First-principles data

| Compound | Space group | Functional | Remark | Result |
|---|---|---|---|---|
| As2 Ca1 Pd2 | I4/mmm, #139 | r2SCAN+rVV10 | - | net magnetic moment 0.00 μB per formula unit |
| Co2 Ni1 Ti3 | P-3m1, #164 | r²SCAN | - | net magnetic moment 0.40 μB per formula unit |
| Ba2RhO4 | I4/mmm | r²SCAN | the magnetic order is undecided | net moment per formula unit 1.09 μB |
| MnCu₂Al Heusler alloy | - | LDA | - | net magnetic moment per f.u. 3.53 Bohr magnetons |